First-principles data

| formula | symmetry | functional | result |
|---|---|---|---|
| RbGeTaS5 | P-1 | r2SCAN+rVV10 | average volume of rubidium atoms by Bader partitioning 28.1 Å3; average volume of germanium atoms by Bader partitioning 12.4 Å3; average volume of tantalum atoms by Bader partitioning 12.1 Å3; average volume of sulfur atoms by Bader partitioning 29.1 Å3 |
| C₆H₁₆N₄O₆ | P2₁/c | r2SCAN+rVV10 | average volume of carbon atoms by Bader partitioning 8.0 Å3; average volume of hydrogen atoms by Bader partitioning 5.0 Å3; average volume of oxygen atoms by Bader partitioning 15.0 Å3; average volume of nitrogen atoms by Bader partitioning 7.7 Å3 |
| HgK₂Rb₂P₂ | R3̄m | r2SCAN+rVV10 | average volume of rubidium atoms by Bader partitioning 32.7 Å3; average volume of potassium atoms by Bader partitioning 25.8 Å3; average volume of mercury atoms by Bader partitioning 42.7 Å3; average volume of phosphorus atoms by Bader partitioning 46.9 Å3 |
| Co₄MnVSi₂ | R3̄m | r²SCAN | average volume of vanadium atoms by Bader partitioning 8.9 Å3; average volume of manganese atoms by Bader partitioning 9.6 Å3; average volume of cobalt atoms by Bader partitioning 11.4 Å3; average volume of silicon atoms by Bader partitioning 12.2 Å3 |
| CaMn3N3 | P21/m | r²SCAN | average volume of calcium atoms by Bader partitioning 11.1 Å3; average volume of manganese atoms by Bader partitioning 11.0 Å3; average volume of nitrogen atoms by Bader partitioning 12.3 Å3 |
| Sn₄InIr₃Ba₂ | P4̄m2 | r²SCAN | average volume of barium atoms by Bader partitioning 25.4 Å3; average volume of iridium atoms by Bader partitioning 27.7 Å3; average volume of indium atoms by Bader partitioning 22.7 Å3; average volume of tin atoms by Bader partitioning 22.4 Å3 |
| SnHfGe₂O₇ | C2 | r²SCAN | average volume of hafnium atoms by Bader partitioning 10.3 Å3; average volume of tin atoms by Bader partitioning 19.5 Å3; average volume of germanium atoms by Bader partitioning 7.7 Å3; average volume of oxygen atoms by Bader partitioning 14.8 Å3 |
| LaPb₂NaS₄ | I4/mmm | r2SCAN+rVV10 | average volume of sodium atoms by Bader partitioning 9.6 Å3; average volume of lead atoms by Bader partitioning 24.0 Å3; average volume of lanthanum atoms by Bader partitioning 21.5 Å3; average volume of sulfur atoms by Bader partitioning 31.3 Å3 |
| GaFeMo₂N | P4/mmm | r²SCAN | average volume of molybdenum atoms by Bader partitioning 14.7 Å3; average volume of iron atoms by Bader partitioning 11.1 Å3; average volume of gallium atoms by Bader partitioning 14.9 Å3; average volume of nitrogen atoms by Bader partitioning 8.1 Å3 |
| La2Mo3O12 | P-421m | r²SCAN | average volume of lanthanum atoms by Bader partitioning 19.2 Å3; average volume of molybdenum atoms by Bader partitioning 11.6 Å3; average volume of oxygen atoms by Bader partitioning 18.7 Å3 |
| Sn₂Sc₆Sb | P6̄2m | r²SCAN | average volume of scandium atoms by Bader partitioning 14.7 Å3; average volume of tin atoms by Bader partitioning 42.5 Å3; average volume of antimony atoms by Bader partitioning 41.5 Å3 |
| Ca2Mg2Zn | C2/c | r²SCAN | average volume of calcium atoms by Bader partitioning 17.8 Å3; average volume of magnesium atoms by Bader partitioning 25.9 Å3; average volume of zinc atoms by Bader partitioning 49.8 Å3 |
| Hf4Mn | I4/m | r²SCAN | average volume of hafnium atoms by Bader partitioning 19.6 Å3; average volume of manganese atoms by Bader partitioning 19.7 Å3 |
| AuCoTa₂ | P4mm | r²SCAN | average volume of tantalum atoms by Bader partitioning 15.4 Å3; average volume of cobalt atoms by Bader partitioning 13.2 Å3; average volume of gold atoms by Bader partitioning 19.7 Å3 |
| CaCdP2O7 | P-1 | r²SCAN | average volume of calcium atoms by Bader partitioning 12.2 Å3; average volume of cadmium atoms by Bader partitioning 14.2 Å3; average volume of phosphorus atoms by Bader partitioning 2.8 Å3; average volume of oxygen atoms by Bader partitioning 14.6 Å3 |
| Ca6MgAg2 | Immm | r²SCAN | average volume of calcium atoms by Bader partitioning 20.9 Å3; average volume of magnesium atoms by Bader partitioning 66.1 Å3; average volume of silver atoms by Bader partitioning 52.3 Å3 |
| RbPuC₂O₆ | C2/c | r2SCAN+U | average volume of rubidium atoms by Bader partitioning 25.6 Å3; average volume of plutonium atoms by Bader partitioning 18.2 Å3; average volume of carbon atoms by Bader partitioning 3.2 Å3; average volume of oxygen atoms by Bader partitioning 15.9 Å3 |
| TlIrMgH₆ | P312 | r²SCAN | average volume of magnesium atoms by Bader partitioning 6.1 Å3; average volume of iridium atoms by Bader partitioning 21.6 Å3; average volume of thallium atoms by Bader partitioning 33.4 Å3; average volume of hydrogen atoms by Bader partitioning 8.6 Å3 |
| YMgRh2 | P4/mmm | r²SCAN | average volume of yttrium atoms by Bader partitioning 13.9 Å3; average volume of magnesium atoms by Bader partitioning 5.5 Å3; average volume of rhodium atoms by Bader partitioning 24.9 Å3 |
| Ir₅FeV₄ | P4/mmm | r²SCAN | average volume of vanadium atoms by Bader partitioning 9.1 Å3; average volume of iron atoms by Bader partitioning 9.6 Å3; average volume of iridium atoms by Bader partitioning 18.2 Å3 |
| Sn₃MnCsO₈ | P1 | r2SCAN+U | average volume of cesium atoms by Bader partitioning 28.9 Å3; average volume of manganese atoms by Bader partitioning 8.3 Å3; average volume of tin atoms by Bader partitioning 10.3 Å3; average volume of oxygen atoms by Bader partitioning 13.7 Å3 |
| PtSiP | Pbca | r²SCAN | average volume of platinum atoms by Bader partitioning 20.1 Å3; average volume of silicon atoms by Bader partitioning 10.1 Å3; average volume of phosphorus atoms by Bader partitioning 17.6 Å3 |
| InPt₃La₂Si₄ | P4̄m2 | r²SCAN | average volume of lanthanum atoms by Bader partitioning 20.7 Å3; average volume of platinum atoms by Bader partitioning 24.3 Å3; average volume of indium atoms by Bader partitioning 18.4 Å3; average volume of silicon atoms by Bader partitioning 14.5 Å3 |
| AcBaF₅ | C2/c | r²SCAN | average volume of barium atoms by Bader partitioning 24.2 Å3; average volume of actinium atoms by Bader partitioning 20.6 Å3; average volume of fluorine atoms by Bader partitioning 15.4 Å3 |